Calculated properties

crystal & space group & theory & result \\
\hline
MgRu2Ge2 & P4/mbm & r2SCAN & avg. Bader vol. (Mg) 5.8 Å³; avg. Bader vol. (Ru) 19.2 Å³; avg. Bader vol. (Ge) 15.0 Å³ \\
CaRu$_2$Ga$_2$C & P4/mmm & r2SCAN & avg. Bader vol. (Ca) 13.3 Å³; avg. Bader vol. (Ru) 17.0 Å³; avg. Bader vol. (Ga) 17.6 Å³; avg. Bader vol. (C) 10.3 Å³ \\
Ti$_2$Pd$_2$Cu$_3$ & C2/m & r2SCAN & avg. Bader vol. (Ti) 9.8 Å³; avg. Bader vol. (Pd) 18.1 Å³; avg. Bader vol. (Cu) 13.5 Å³ \\
Hf$_3$Pd$_4$Sb$_4$ & I$\bar{4}$2m & r2SCAN & avg. Bader vol. (Hf) 15.0 Å³; avg. Bader vol. (Pd) 22.5 Å³; avg. Bader vol. (Sb) 28.5 Å³ \\
Cs$_3$Mn$_2$O$_4$ & P2$_1$/c & r2SCAN+U & avg. Bader vol. (Cs) 33.7 Å³; avg. Bader vol. (Mn) 12.5 Å³; avg. Bader vol. (O) 17.1 Å³ \\
C4H4BrKN2O3 & P21/c & r2SCAN+rVV10 & avg. Bader vol. (K) 20.2 Å³; avg. Bader vol. (C) 5.6 Å³; avg. Bader vol. (O) 18.5 Å³; avg. Bader vol. (N) 14.3 Å³; avg. Bader vol. (H) 4.0 Å³; avg. Bader vol. (Br) 40.5 Å³ \\
SrGeTeO$_6$ & P312 & r2SCAN & avg. Bader vol. (Sr) 17.6 Å³; avg. Bader vol. (Ge) 6.2 Å³; avg. Bader vol. (Te) 8.6 Å³; avg. Bader vol. (O) 14.9 Å³ \\
TiTaAl & Pnma & r2SCAN & avg. Bader vol. (Ti) 11.8 Å³; avg. Bader vol. (Ta) 22.7 Å³; avg. Bader vol. (Al) 15.8 Å³ \\
Tl2Co3AcF12 & R-3 & r2SCAN+U & avg. Bader vol. (Tl) 30.3 Å³; avg. Bader vol. (Co) 8.5 Å³; avg. Bader vol. (Ac) 19.4 Å³; avg. Bader vol. (F) 14.1 Å³ \\
Mg8Zn2Sn & C2/m & r2SCAN & avg. Bader vol. (Mg) 9.4 Å³; avg. Bader vol. (Zn) 49.7 Å³; avg. Bader vol. (Sn) 55.6 Å³ \\
NaY$_2$OsO$_6$ & P2$_1$/c & r2SCAN & avg. Bader vol. (Na) 7.0 Å³; avg. Bader vol. (Y) 12.6 Å³; avg. Bader vol. (Os) 10.6 Å³; avg. Bader vol. (O) 13.3 Å³ \\
Ra2CdRuO6 & Fm-3m & r2SCAN & avg. Bader vol. (Ra) 24.8 Å³; avg. Bader vol. (Cd) 13.2 Å³; avg. Bader vol. (Ru) 9.2 Å³; avg. Bader vol. (O) 12.7 Å³ \\
C13H17BrClNO2 & P21 & r2SCAN+rVV10 & avg. Bader vol. (C) 8.1 Å³; avg. Bader vol. (H) 6.4 Å³; avg. Bader vol. (O) 13.3 Å³; avg. Bader vol. (N) 22.2 Å³; avg. Bader vol. (Br) 38.7 Å³; avg. Bader vol. (Cl) 29.5 Å³ \\
CeCrGe$_3$ & P6$_3$/mmc & r2SCAN & avg. Bader vol. (Ce) 20.5 Å³; avg. Bader vol. (Cr) 12.1 Å³; avg. Bader vol. (Ge) 21.2 Å³ \\
Li$_2$HfPd$_2$ & I4/mmm & r2SCAN & avg. Bader vol. (Li) 3.8 Å³; avg. Bader vol. (Hf) 13.5 Å³; avg. Bader vol. (Pd) 30.0 Å³ \\
KCa2Nb3O10 & P21/m & r2SCAN & avg. Bader vol. (K) 20.2 Å³; avg. Bader vol. (Ca) 11.6 Å³; avg. Bader vol. (Nb) 9.2 Å³; avg. Bader vol. (O) 14.7 Å³ \\
V2Ni2Ga & Cmmm & r2SCAN & avg. Bader vol. (V) 10.6 Å³; avg. Bader vol. (Ni) 12.6 Å³; avg. Bader vol. (Ga) 15.0 Å³ \\
RbEuPSe₄ & P2₁/m, #11 & r2SCAN+rVV10 & avg. Bader vol. (Rb) 28.7 Å³; avg. Bader vol. (Eu) 20.8 Å³; avg. Bader vol. (P) 14.4 Å³; avg. Bader vol. (Se) 35.6 Å³ \\
RbCdSnBr$_5$ & C2/c & r2SCAN+rVV10 & avg. Bader vol. (Rb) 30.1 Å³; avg. Bader vol. (Cd) 21.6 Å³; avg. Bader vol. (Sn) 23.8 Å³; avg. Bader vol. (Br) 42.5 Å³ \\
Ca$_2$YSn$_9$ & P4/mmm & r2SCAN & avg. Bader vol. (Ca) 14.3 Å³; avg. Bader vol. (Y) 17.3 Å³; avg. Bader vol. (Sn) 29.9 Å³ \\
La$_3$GdO & Pm$\bar{3}$m & r2SCAN+rVV10 & avg. Bader vol. (La) 30.6 Å³; avg. Bader vol. (Gd) 33.6 Å³; avg. Bader vol. (O) 13.0 Å³ \\
Y$_2$CuAuGe$_2$ & P3m1 & r2SCAN & avg. Bader vol. (Y) 15.3 Å³; avg. Bader vol. (Cu) 17.6 Å³; avg. Bader vol. (Au) 25.5 Å³; avg. Bader vol. (Ge) 22.9 Å³ \\
ZrNbTe$_4$ & C2/m & r2SCAN+rVV10 & avg. Bader vol. (Zr) 14.8 Å³; avg. Bader vol. (Nb) 15.9 Å³; avg. Bader vol. (Te) 35.5 Å³ \\
K2TlLaCl6 & P21/c & r2SCAN+rVV10 & avg. Bader vol. (K) 22.0 Å³; avg. Bader vol. (Tl) 32.2 Å³; avg. Bader vol. (La) 20.6 Å³; avg. Bader vol. (Cl) 36.6 Å³ \\
MgRu$_2$Ga$_2$ & P4/mbm & r2SCAN & avg. Bader vol. (Mg) 6.1 Å³; avg. Bader vol. (Ru) 20.3 Å³; avg. Bader vol. (Ga) 14.1 Å³ \\
SrPd$_2$Al$_3$ & Cmcm & r2SCAN & avg. Bader vol. (Sr) 20.1 Å³; avg. Bader vol. (Pd) 28.3 Å³; avg. Bader vol. (Al) 13.3 Å³ \\
Ca2LaAgF8 & I4/mmm & r2SCAN & avg. Bader vol. (Ag) 18.6 Å³; avg. Bader vol. (Ca) 11.6 Å³; avg. Bader vol. (La) 17.9 Å³; avg. Bader vol. (F) 14.4 Å³ \\
Mg$_5$Al & P$\bar{6}$2m & r2SCAN & avg. Bader vol. (Mg) 11.6 Å³; avg. Bader vol. (Al) 54.1 Å³ \\
Zn$_7$Ga$_6$ & R$\bar{3}$m & r2SCAN & avg. Bader vol. (Zn) 14.8 Å³; avg. Bader vol. (Ga) 18.2 Å³ \\
Ag$_2$Au & I4/mmm & r2SCAN & avg. Bader vol. (Ag) 16.5 Å³; avg. Bader vol. (Au) 19.0 Å³ \\
Li6UO6 & R-3m & r2SCAN & avg. Bader vol. (Li) 3.1 Å³; avg. Bader vol. (U) 14.5 Å³; avg. Bader vol. (O) 18.5 Å³ \\
AgPdSnSe4 & Imma & r2SCAN & avg. Bader vol. (Ag) 23.8 Å³; avg. Bader vol. (Pd) 16.6 Å³; avg. Bader vol. (Sn) 17.4 Å³; avg. Bader vol. (Se) 27.5 Å³ \\